Computed values

- B2 Co1 Fe1 in Pmmn, #59: r²SCAN theoretical density 7.19 g/cc, E_hull (compound itself excluded from the hull) 13 meV atom⁻¹, cohesive energy 5.71 eV per atom, D(E_F) 0.39 per eV per atom
- Hf1 In2 Mg1 in P4/mmm, #123: r²SCAN Hf 5d partial density of states at the Fermi level per eV per Hf atom 0.77, In 5s partial density of states at the Fermi level per eV per In atom 0.035, In 5p partial density of states at the Fermi level per eV per In atom 0.15